{"compound": "SrIn2Ge2O8", "space_group": "P-3, trigonal", "method": "DFT (PBEsol)", "unit cell volume [Å³]": 220.0, "number of atoms in the cell": 13}
{"compound": "HfTi2TaSi4", "space_group": "Pmmm", "method": "DFT (PBEsol)", "unit cell volume [Å³]": 122.0, "number of atoms in the cell": 8}